DFT results

| compound | theory | remark | result | expt. |
|---|---|---|---|---|
| TiSi2(010) [Cmcm]/TmOI(001) stack | r2SCAN+rVV10 with HSE06 band edges | this method failed a lab check: a barrier's change between two metals on one substrate; 4f levels left out | E_c − E_F at the interface 0.52 eV; E_F − E_v at the interface 3.49 eV | - |
| CoSi on Cd2SeTe(110) | r2SCAN with HSE06 band edges | this method failed a lab check: a barrier's change between two contacts on one III–V crystal; this method failed a lab check: a barrier's change between two nitrides or other such compounds on Si or Ge | E_c − E_F at the interface -0.30 eV; E_F − E_v at the interface 1.39 eV | - |
| Ni2B(101)/BiScO3(010) stack | r2SCAN+rVV10 with HSE06 band edges | this method failed a lab check: a barrier's change between two metals on one substrate | E_c − E_F at the interface 1.09 eV; E_F − E_v at the interface 2.50 eV | - |
| I41/amd MoB(001) on F-43m GaSb(100) | r2SCAN+rVV10 with HSE06 band edges | this method failed a lab check: a barrier's change between two metals on one substrate | E_c − E_F at the interface 0.659 eV; E_F − E_v at the interface -0.0447 eV | - |
| Pd3B/ZnO(000-1) metal-semiconductor junction | r2SCAN with HSE06 band edges | this method failed its lab check | E_c − E_F at the interface 0.52 eV; E_F − E_v at the interface 1.98 eV | - |
| Im-3m K(110) on P63mc BeO(11-20) | r2SCAN+rVV10 with HSE06 band edges | this method failed a lab check: a barrier's change between two metals on one substrate | E_c − E_F at the interface 2.97 eV; E_F − E_v at the interface 6.62 eV | - |
| Pm-3m TiIr3(100) on Pm-3m SrTiO3(100) | r2SCAN+rVV10 with HSE06 band edges | this method failed a lab check: a barrier's change between two metals on one substrate | E_c − E_F at the interface 0.430 eV; E_F − E_v at the interface 2.91 eV | - |
| Ag(110)/Ba3P4(010) stack | r2SCAN+rVV10 with HSE06 band edges | this method failed a lab check: a barrier's change between two metals on one substrate | E_c − E_F at the interface 0.36 eV; E_F − E_v at the interface 0.71 eV | - |
| PrPt2(100)/AlSb(100) stack, coincidence cell 2 | r2SCAN+rVV10 with HSE06 band edges | this method failed a lab check: a barrier's change between two metals on one substrate; 4f levels left out | E_c − E_F at the interface 1.06 eV; E_F − E_v at the interface 0.497 eV | - |
| Co2MnSi(110)/BaSnO3(110) stack | r2SCAN+rVV10 with HSE06 band edges | this method failed a lab check: a barrier's change between two metals on one substrate | E_c − E_F at the interface -0.35 eV; E_F − E_v at the interface 2.93 eV | - |
| a-La0.8Ta0.2O1.7 on an InGaAs2 substrate | r2SCAN with hybrid band edges | a learned potential made the glass; this method failed its lab check | CBO (barrier for electrons) 2.931 eV; VBO (barrier for holes) 2.033 eV | - |
| P-6m2 TaN(10-11) on C2/c ZrMo2O8(001) | r2SCAN+rVV10 with HSE06 band edges | this method failed a lab check: a barrier's change between two metals on one substrate | E_c − E_F at the interface 0.416 eV; E_F − E_v at the interface 3.91 eV | - |
| Pd3Te2(110)/SrUO4(01-12) stack | r2SCAN+rVV10 with HSE06 band edges | this method failed a lab check: a barrier's change between two metals on one substrate | E_c − E_F at the interface 0.63 eV; E_F − E_v at the interface 2.74 eV | - |
| ML MoSe2 supported on Pb(111) | r2SCAN+rVV10 with HSE06 band edges | this method failed a lab check: a barrier's change between two contacts, against spectra | E_c − E_F at the interface 0.452 eV; E_F − E_v at the interface 1.35 eV | - |
| Os/Ge(110) metal-semiconductor junction | r2SCAN with HSE06 band edges | this method failed a lab check: a barrier's change between two nitrides or other such compounds on Si or Ge | E_c − E_F at the interface 0.332 eV; E_F − E_v at the interface 0.321 eV | Os on Ge: Schottky barrier for electrons = 0.4 eV (300 K, n-type, highest reported value) |
| ML SnSe2 supported on Ca2N | r2SCAN+rVV10 with HSE06 band edges | the sheet didn't stay whole; this method failed a lab check: a barrier's change between two contacts, against spectra | E_c − E_F at the interface -0.021 eV; E_F − E_v at the interface 1.456 eV | - |